Simulation summary

Task: estimate the r2SCAN+rVV10 result for SiSbTe3 (P21/m, #11).
Answer: mean Si-site bond distance (CN = 6) 2.858 Å